Computed values

DFT (r2SCAN) gives rhombohedral AcCsO$_2$ in R-3m a conduction-band density-of-states effective mass of 1.3 mₑ, an effective DOS N$_c$ (T = 300 K) of 3.6e+19 cm⁻³, a ΔE to next CB of 2.48 eV, an effective hole mass of 1.1 mₑ, a hole density-of-states effective mass of 3.5 mₑ and an effective density of states in the valence band at 300 K of 1.7e+20 cm⁻³.

DFT (r2SCAN) gives orthorhombic Ga$_9$Ni$_2$Gd$_3$ in Immm a mean formation energy of a set of vacancies of 0.78 eV.

r²SCAN+rVV10 gives monoclinic NaGe$_3$SbTe$_5$ in Cm a shear elastic modulus of 20 GPa and a Young modulus of 50 GPa.

r²SCAN+U and HSE06 gives cubic Cr$_4$FeCuS$_8$ in F-43m a largest longitudinal component of the piezoelectric stress tensor in any direction of 0.03 C m⁻², a maximum longitudinal piezoelectric strain coefficient of 0.3 pC/N, a maximum piezoelectric strain constant in shear of 0.6 pC/N, a magnitude of the hydrostatic piezoelectric coefficient d$_h$ of 0.0 pC/N, a maximum longitudinal piezoelectric voltage coefficient of 2.9 mV m/N and a highest thickness coupling coefficient k_t² of 0.0 %.

DFT (r2SCAN) gives a (110)-oriented monoclinic YLuO$_3$ surface in C2 (terminated by Lu$_3$O$_3$ over YO$_3$, from the bulk band edges) a surface ionization potential (IP) of 5.15 eV.

DFT (r2SCAN) gives Mo2Si3C5 in R3m (-0.5% uniaxial strain along [0001]) a minimum optical phonon frequency ω$_{min}$ at the Γ point (imaginary modes negative) of 78.06 cm-1.

DFT (r2SCAN) gives a (100)-oriented orthorhombic RuSr$_2$KO$_5$ surface in Immm (7.7 Å film) (remark: not the ground state) a maximum local spin moment of 1.674 μB.

EAM (force field) gives hexagonal Au$_7$Mo in P-6m2 a mean atomic volume of 17.1 Å3/atom.